Calculations on LuRh2 Laves phase with DFT-LDA yield a volume of the unit cell (Z = 8) of 389.5 Å³ and a volume per atom of 16.23 Å³.
Calculations on tetragonal TiNi12Al3 (P4/mmm, No. 123) with r²SCAN yield a volume of the unit cell (Z = 1) of 177.0 Å³.